Calculated properties

alpha-stannous sulfide
functional: DFT-HSE06
conduction-band DOS effective mass from HSE06: 0.42 mₑ
electron complexity factor (HSE06): 2.2
minimum eigenvalue of the electron effective mass tensor at the HSE06 level: 0.18 mₑ
maximum eigenvalue of the electron effective mass tensor at the HSE06 level: 0.49 mₑ
minimum vertical separation between the two lowest conduction bands near the CBM (HSE06): 0.79 eV
assured electron Fermi-surface complexity factor N_v*K* at the HSE06 level: 2.2

tellurium(VI) oxide (space group #155), carriers: electrons
functional: HSE06 with spin-orbit coupling where it matters, at 300 K
conduction-band DOS effective mass from HSE06: 0.37 mₑ

ZnSnO2 (space group Pnnm), carriers: electrons
functional: HSE06 with spin-orbit coupling where it matters, at 300 K
conduction-band DOS effective mass from HSE06: 0.60 mₑ